Computed values

ordered MgS$_{0.8}$Te$_{0.2}$ (space group I$\bar{4}$m2, No. 119)
functional: DFT-PBEsol
conventional cell volume: 488.6 Å³
number of atoms in the cell: 20

Sr$_2$CuIrIn$_4$ (space group Amm2, No. 38)
functional: PET-OMat-S (machine-learned potential)
conventional cell volume: 395.7 Å³
number of atoms in the cell: 16
volume per atom: 24.73 Å³